Simulation summary

trigonal PaNpVO6 in #163 by r2SCAN+U -> sizes of spin moments (with spin-orbit coupling, Np) 2.57 μB, sizes of spin moments (with spin-orbit coupling, V) 1.50 μB, net spin moment (with spin-orbit coupling) 4.87 μB per formula unit